Calculated properties

GFN1-xTB (tight binding) run on Bi3GaSe6 (R3m) finished: frequency of the lowest Γ-point optical mode (negative values denote imaginary frequencies) = 12.34 cm-1
GGA-PBEsol run on NO3Sr2Ta (Cmcm) finished: frequency of the lowest Γ-point optical mode (negative values denote imaginary frequencies) = -81.34 cm-1
PET-OMat-S (machine-learned potential) run on Be3Se4Zn (P-43m), 5 GPa finished: frequency of the lowest Γ-point optical mode (negative values denote imaginary frequencies) = 94.56 cm-1
HISS run on TaO (tantalum monoxide) (R-3m), 16 GPa finished: frequency of the lowest Γ-point optical mode (negative values denote imaginary frequencies) = 284.0 cm-1
PET-OMat-S (machine-learned potential) run on Pd2CuZn (C2/m) finished: frequency of the lowest Γ-point optical mode (negative values denote imaginary frequencies) = 119.2 cm-1
r²SCAN run on Al2NbTa (Cmmm) finished: frequency of the lowest Γ-point optical mode (negative values denote imaginary frequencies) = 100.6 cm-1
PET-OMat-S (machine-learned potential) run on AuIn3As2Te2 (P-4m2), on the lattice of AgIn3As2Te2 finished: frequency of the lowest Γ-point optical mode (negative values denote imaginary frequencies) = 23.86 cm-1
GGA-PBEsol run on AlAs3In5Sb3 (P3m1) finished: frequency of the lowest Γ-point optical mode (negative values denote imaginary frequencies) = 24.07 cm-1